Formula & Space group & Functional & Result \\
\hline
trigonal InAlAs$_2$ & P3m1, #156 & PBEsol+D3(BJ) & volume of the unit cell (4 atoms) 100.5 Å³ \\
BaSr2CaS4 & P2/m & optB88-vdW & volume of the unit cell 224.3 Å³; number of formula units Z 1 \\
D022 TiAl3 & I4/mmm & DFT-LDA & volume of the unit cell (Z = 2) 121.7 Å³ \\
orthorhombic HfZr$_3$Se$_8$ & Cmmm, #65 & r²SCAN & volume of the unit cell 565.3 Å³; number of formula units Z 2 \\
orthorhombic SrHg$_2$ZnO$_4$ & I222, #23 & HSEsol & volume of the unit cell 246.4 Å³; number of atoms in the cell 16 \\
orthorhombic SrCu$_2$O$_3$ & Cmmm, #65 & GGA-PBEsol & volume of the unit cell (12 atoms) 156.1 Å³; volume per atom 13.01 Å³ \\
hexagonal TiPdS$_2$ & P$\bar{6}$m2, #187 & OFR2 & volume of the unit cell 70.18 Å³; number of formula units Z 1; volume per atom 17.55 Å³ \\
trigonal WTaSi$_2$C$_4$ & P3m1, #156 & SevenNet-0 (machine-learned potential) & volume of the unit cell (8 atoms) 95.91 Å³; volume per atom 11.99 Å³ \\
orthorhombic Ba$_2$Ga & Pnma, #62 & r2SCAN+rVV10 & volume of the unit cell (Z = 4) 468.2 Å³ \\
β-MoB & - & GGA-PBEsol & volume of the unit cell 81.31 Å³; number of atoms in the cell 8 \\
orthorhombic Mn$_4$SnBi$_3$ & Pmm2, #25 & r²SCAN & volume of the unit cell (8 atoms) 187.6 Å³ \\
tetragonal Au$_3$Ti$_{10}$N$_9$ & P4mm, #99 & r²SCAN & volume of the unit cell 245.5 Å³; number of formula units Z 1 \\
cubic Li$_3$SbS$_4$ & P$\bar{4}$3m, #215 & GGA-PBEsol & volume of the unit cell 169.9 Å³; number of atoms in the cell 8; volume per atom 21.23 Å³ \\
HfNiSi2 & Cmcm & r²SCAN & volume of the unit cell (Z = 4) 227.9 Å³ \\
Zr2In & P63/mmc & DFT-LDA & volume of the unit cell (6 atoms) 125.2 Å³; volume per atom 20.86 Å³ \\
tetragonal Cd$_3$PbS$_2$Se$_2$ & I4/mmm, #139 & GGA-PBEsol & volume of the unit cell 360.4 Å³; number of atoms in the cell 16; volume per atom 22.53 Å³ \\
trigonal CsRbPtC$_2$ & P3m1, #156 & GGA-PBEsol & volume of the unit cell (5 atoms) 135.0 Å³ \\
orthorhombic YScInN$_3$ & Cmcm, #63 & GGA-PBE & volume of the unit cell 316.8 Å³; number of formula units Z 4; volume per atom 13.20 Å³ \\
tetragonal V$_2$Ta$_5$ & I4/mmm, #139 & MACE-MPA-0 (machine-learned potential) & volume of the unit cell (14 atoms) 237.9 Å³ \\
orthorhombic Zn$_3$Se$_2$Te & Pmm2, #25 & r²SCAN & volume of the unit cell 295.2 Å³; number of atoms in the cell 12; volume per atom 24.60 Å³ \\
Ti3SiC2 & P63/mmc & r²SCAN & volume of the unit cell 144.0 Å³; number of formula units Z 2; volume per atom 12.00 Å³ \\
orthorhombic Sc$_6$TiRh$_5$ & Cmmm, #65 & r²SCAN & volume of the unit cell 410.9 Å³; number of atoms in the cell 24 \\
SiC & P3m1 & GGA-PBEsol & volume of the unit cell (Z = 3) 62.01 Å³ \\
rhombohedral BiSbSTe$_2$ & R3m, #160 & DFT-LDA & volume of the unit cell (hexagonal axes, Z = 3) 428.8 Å³; volume per atom 28.59 Å³ \\
orthorhombic MnFePtNi & Pmmm, #47 & GGA-PBEsol & volume of the unit cell 49.03 Å³; number of formula units Z 1 \\
cubic HfPd$_3$ & Pm$\bar{3}$m, #221 & r²SCAN & volume of the unit cell 63.10 Å³; number of formula units Z 1 \\
monoclinic Al$_2$Ga$_6$Te$_3$Se$_3$S$_2$ & Pm, #6 & PET-OMAD-S+D3(BJ) (machine-learned potential) & volume of the unit cell 387.5 Å³; number of atoms in the cell 16 \\
triclinic Gd$_3$CuO$_6$ & P$\bar{1}$, #2 & r2SCAN+U & volume of the unit cell (Z = 1) 133.7 Å³; volume per atom 13.37 Å³ \\
FeRu3Al4 & P4/mmm & HSE & volume of the unit cell (Z = 1) 105.7 Å³ \\
tetragonal CoCu$_3$ & I4/mmm, #139 & EAM (force field) & volume of the unit cell 93.14 Å³; number of formula units Z 2 \\
zincblende ScN & - & MACE-MPA-0 (machine-learned potential) & volume of the unit cell (8 atoms) 117.8 Å³ \\
cubic PaRu$_2$In & Fm$\bar{3}$m, #225 & r2SCAN+rVV10 & volume of the unit cell (Z = 4) 291.8 Å³ \\